crystal  space group  theory  result
monoclinic Ag4Al3  C2/m, no. 12  DFT-r2SCAN  unscreened plasma energy of free electrons 6.52 eV; least unscreened plasma energy over polarisations 5.94 eV; lowest plasmon 9.60 eV; plasmonic quality −ε1/ε2 at 633 nm 0.96; sunlight absorbed by an opaque piece 24 %; daylight through a 10 nm film 20 %
monoclinic BaCuP2  P2/m, no. 10  DFT-r2SCAN  unscreened plasma energy of free electrons 2.59 eV; least unscreened plasma energy over polarisations 1.30 eV; lowest plasmon 12.70 eV; sunlight absorbed by an opaque piece 63 %; daylight through a 10 nm film 53 %; width of hyperbolic range 0.00 eV